Calculated properties

TaWIr2 (Pmma) was studied in DFT-r2SCAN, where its ⟨ε2^inter⟩ (800–2500 nm) equals 25.
Within r2SCAN+U, CoW7(P2O7)8 (P-1) is found to have a mass density of 4.33 g cm⁻³ and a decomposition energy ΔEd (compound minus competing phases) of 5 meV/atom.
amorphous 66.7ZrO2·23.5La2O3·9.9BaO was studied in r2SCAN+rVV10 (remark: a learned potential made the glass), where its harmonic specific heat at 100 K equals 0.176 kJ/(kg K), its harmonic specific heat at 150 K equals 0.258 kJ/(kg K), its harmonic specific heat at 200 K equals 0.318 kJ/(kg K), its harmonic specific heat at 250 K equals 0.360 kJ/(kg K), its harmonic specific heat at 300 K equals 0.389 kJ/(kg K) and its harmonic specific heat at 400 K equals 0.424 kJ/(kg K).
LiMn2(PO4)3 (P-1) was studied in r2SCAN+U, where its net magnetic moment μ equals 0.00 μ_B/atom.